DFT results

* Ba5SrTe6 [C2/m]: r2SCAN+rVV10 me* 0.38 mₑ
* SrCd2F6 [P-31m, #162]: GGA-PBEsol me* 0.55 mₑ
* RbKAgRhH6 [P3m1]: TASK me* 0.79 mₑ
* TeSe2 [C2/m, #12], 2D slab, thickness 1 layer: rVV10 me* 0.31 mₑ
* InSbO3 [Pna21, #33]: r²SCAN me* 0.92 mₑ
* Rb2Na2Au2SbP [Pm, #6]: r²SCAN me* 0.21 mₑ
* Al2Ga2N3P [Cm]: r²SCAN me* 0.22 mₑ
* Zn(HSeO3)2 [P21/c, #14]: r²SCAN me* 2.40 mₑ
* HoBi2O4I [P4/mmm, #123]: r²SCAN me* 0.24 mₑ
* K2Cd(N3)4 [C2/m]: r²SCAN me* 4.70 mₑ
* AgRuBrCl6 [P1, #1]: r2SCAN+rVV10 me* 2.30 mₑ
* C8H12N6O6 [P21/c, #14]: r2SCAN+rVV10 me* 4.90 mₑ